Q: What does r²SCAN+rVV10 with HSE06 band edges give for a thulium-on-zinc substitution in Zn2MgTe3 (Cc, No. 9) (site at 0.0 0.25 0.5, multiplicity 4, Wyckoff letter a)?
A: The emission width at 300 K (hole capture at charge -1) is 0.41 eV.

Q: What does r²SCAN give for Zn2AgMg2 (C2/c, No. 15)?
A: The mean Bader charge (Mg) is 1.53 e, the mean Bader charge (Ag) is -1.42 e and the mean Bader charge (Zn) is -0.82 e.

Task: estimate the r²SCAN result for Sc5TeSe5 (C2/m, No. 12).
Answer: elastic constant (C46) -1.2 GPa

Task: estimate the r²SCAN result for V3WIr4 (Cmmm).
Answer: reflectance (450 nm) 63 %, reflectance (550 nm) 61 %, reflectance (633 nm) 59 % and reflectance (650 nm) 58 %

Q: What does r²SCAN give for BaMgRh (P4/nmm)?
A: The energy of formation is -0.29 eV per atom.

Q: What does r²SCAN give for Al2GaN3 (P3m1, No. 156) (+2% (0001) biaxial strain)?
A: The energy relative to the unstrained cell is 12.63 meV/atom and the mean in-plane stress, positive in tension is 9.348 GPa.

Task: estimate the r²SCAN result for AgRb3F6 (P21/c, No. 14).
Answer: electrons per atom (filled shells, Rb 4p) 6.0, band centre from the valence band top (filled shells, Rb 4p) -8.06 eV, electrons per atom (filled shells, Ag 4d) 8.9, band centre from the valence band top (filled shells, Ag 4d) -3.42 eV, electrons per atom (filled shells, F 2p) 5.7 and band centre from the valence band top (filled shells, F 2p) -2.06 eV

Q: What does r²SCAN+rVV10 with HSE06 band edges give for cubic ThN(100)/orthorhombic Sb2Se3(100) (remark: this method failed a lab check: a barrier's change between two metals on one substrate)?
A: The electron barrier is 0.197 eV and the hole barrier is 1.14 eV.